First-principles data

DFT (r2SCAN) gives Sn₃Cu₆AgNi₂ (Imm2, #44) (under 5 GPa) a density of states within about 0.4 eV of the Fermi level of 0.361 states/eV per atom.

TM gives a neutral Nb-on-Cr antisite in Nb3Cr (Fm-3m) (32-atom cell) a density of states within about 0.4 eV of the Fermi level of 1.261 states/eV per atom.

PBEsol+SOC predicts that AuMgB₄ (P6/mmm, #191) ((2,2) superlattice) has a density of states within about 0.4 eV of the Fermi level of 0.275 states/eV per atom.

DFT (LDA) gives SnNbS₂Se₂ (P3̄m1, #164) a density of states within about 0.4 eV of the Fermi level of 0.329 states/eV per atom.

hybrid DFT (HSE06) predicts that Pt substituting for In in InTe (Fm-3m) (1 in 16) has a density of states within about 0.4 eV of the Fermi level of 0.375 states/eV per atom.

DFT (LDA) gives Cr2ZrTiN4 (C2/m) (spins parallel) a density of states within about 0.4 eV of the Fermi level of 0.438 states/eV per atom, a spin polarisation near the Fermi level of 1.63 % and a largest spin moment on one atom of 1.763 μB.

DFT (PBEsol) gives Pt₅RhMg₆ (Cmmm, #65) a density of states within about 0.4 eV of the Fermi level of 0.266 states/eV per atom.

DFT (r2SCAN) gives Ta_Zr (site 3 of 3) in AlRu₆Zr₅ (C2/m, #12) (sublattice concentration 1/10) a density of states within about 0.4 eV of the Fermi level of 0.228 states/eV per atom.

hybrid DFT (HSE06) predicts that Y_Pt in Al₃Pt₂ (P3̄m1, #164) (sublattice concentration 1/12) has a density of states within about 0.4 eV of the Fermi level of 0.148 states/eV per atom.

WC gives Bi₄PbSnCd₂ (I4̄, #82) a density of states within about 0.4 eV of the Fermi level of 0.241 states/eV per atom.

vdW-DF3-opt1 gives Ru_Co in CoIrV (P6₃/mmc, #194) (sublattice concentration 1/12) a density of states within about 0.4 eV of the Fermi level of 0.779 states/eV per atom.

DFT (PBEsol) predicts that TaBi2 (Pnma) has a density of states within about 0.4 eV of the Fermi level of 0.709 states/eV per atom.

DFT (PBEsol) predicts that LaBi (Fm-3m) has a density of states within about 0.4 eV of the Fermi level of 0.224 states/eV per atom.

vdW-DF gives V_Mo× (next to 2 S and 4 Se) in ReMo₃S₆Se₂ (Pmm2, #25) (24-atom simulation cell) a density of states within about 0.4 eV of the Fermi level of 0.583 states/eV per atom.

rev-vdW-DF2 predicts that Ag_Mg× in Zn₂AgMgSe₄ (I4̄2m, #121) (32-atom simulation cell) has a density of states within about 0.4 eV of the Fermi level of 0.502 states/eV per atom.

r²SCAN+D3(BJ)-ATM+SOC predicts that V_Ir× (site 2 of 3) in Ir₄La₂SbAs₃ (P4̄m2, #115) (30-atom simulation cell) has a density of states within about 0.4 eV of the Fermi level of 0.479 states/eV per atom.